Simulation summary

r²SCAN gives Mg<sub>4</sub>BeSi<sub>10</sub>O<sub>25</sub> (space group #9) a V/N of 13.4 Å³ per atom.
PBEsol gives hafnium zirconium sulfide (HfZr<sub>2</sub>S<sub>6</sub>) (space group #164) a V/N of 18.4 Å³ per atom.